DFT results

## ZnBeSe2 in Pna21, at 300 K
r2SCAN meta-GGA results
lattice thermal conductivity (κ_l) along [100]: 14 W/(m·K)
lattice contribution to the b-axis thermal conductivity: 15 W/(m·K)
κ_L along c: 17 W/(m·K)

## orthorhombic VCu3Te2S2 in Cmm2, orthorhombic, T = 600 K
r2SCAN meta-GGA results
lattice heat conductivity: 3.5 W/(m·K)
lattice thermal conductivity without isotope scattering: 3.5 W/(m·K)
κ_lat (grain size 100 nm): 2.1 W/(m·K)
lattice component of thermal diffusivity: 2.0 mm²/s
C_V/V: 1.80 MJ/(m³ K)
mode-heat-capacity-weighted average anharmonic linewidth as a percentage of frequency: 5.0

## delafossite InAgO2 in R-3m, rhombohedral, T = 300 K
r2SCAN meta-GGA results
lattice heat conductivity: 21 W/(m·K)
lattice thermal conductivity without isotope scattering: 21 W/(m·K)
κ_lat (grain size 100 nm): 11 W/(m·K)
lattice component of thermal diffusivity: 9.2 mm²/s
C_V/V: 2.31 MJ/(m³ K)
mode-heat-capacity-weighted average anharmonic linewidth as a percentage of frequency: 3.0

## tetragonal Ca4AsPO in I4mm, tetragonal, T = 300 K
r2SCAN meta-GGA results
lattice heat conductivity: 2.1 W/(m·K)
lattice thermal conductivity without isotope scattering: 2.1 W/(m·K)
κ_lat (grain size 100 nm): 1.6 W/(m·K)
lattice component of thermal diffusivity: 1.2 mm²/s
C_V/V: 1.70 MJ/(m³ K)
mode-heat-capacity-weighted average anharmonic linewidth as a percentage of frequency: 6.6

## trigonal Mo3WTe2Se2S4 in P3m1, trigonal, T = 300 K
r²SCAN+rVV10 results
remark: metallic, and in good metals electrons carry most of the heat; the lattice part leaves out scattering by electrons, so may be too high
lattice heat conductivity: 40 W/(m·K)
lattice thermal conductivity without isotope scattering: 47 W/(m·K)
κ_lat (grain size 100 nm): 17 W/(m·K)
lattice component of thermal diffusivity: 22 mm²/s
C_V/V: 1.81 MJ/(m³ K)
mode-heat-capacity-weighted average anharmonic linewidth as a percentage of frequency: 0.30

## spinel CdFe2O4 in Fd-3m, at 300 K
r²SCAN+U results
lattice heat conductivity: 10 W/(m·K)
lattice thermal conductivity without isotope scattering: 10 W/(m·K)
κ_lat (grain size 100 nm): 5.7 W/(m·K)
lattice component of thermal diffusivity: 3.7 mm²/s
C_V/V: 2.78 MJ/(m³ K)
mode-heat-capacity-weighted average anharmonic linewidth as a percentage of frequency: 2.4

## trigonal ZnBaOSe in P3m1, trigonal, T = 300 K
r2SCAN meta-GGA results
lattice heat conductivity: 3.3 W/(m·K)
lattice thermal conductivity without isotope scattering: 3.3 W/(m·K)
κ_lat (grain size 100 nm): 2.5 W/(m·K)
lattice component of thermal diffusivity: 2.0 mm²/s
C_V/V: 1.66 MJ/(m³ K)
mode-heat-capacity-weighted average anharmonic linewidth as a percentage of frequency: 2.9

## monoclinic BaNaBO3 in C2/m, monoclinic, T = 300 K
r2SCAN meta-GGA results
lattice contribution to the b-axis thermal conductivity: 1.9 W/(m·K)